CHo4Se3 (Cmmm) by r2SCAN with the coupling to phonons => linear specific heat coefficient at the r2SCAN level 7.15 mJ/(mol K²)
Mg6Ni5 (Immm) by r²SCAN => free-carrier plasma energy without interband screening 4.34 eV, lowest bare plasma energy over all polarisations 3.44 eV, energy of the lowest plasmon mode 14.09 eV, −Re(ε)/Im(ε) at a wavelength of 633 nm 0.76, opaque-surface solar absorptance α_sol 35 %, visible light transmittance of a 10 nm film 40 %
RbHC4O4Cl6 (C2/c) by r2SCAN+rVV10 => oxygen 2p occupation number per atom 4.7, O 2p-band center vs. VBM (occupied states) -3.03 eV, chlorine 3p occupation number per atom 5.0, Cl 3p-band center vs. VBM (occupied states) -2.16 eV
NaCl-type scandium monosulfide by r²SCAN => ħω_ph at 50% of cumulative ρ(77 K) 14 meV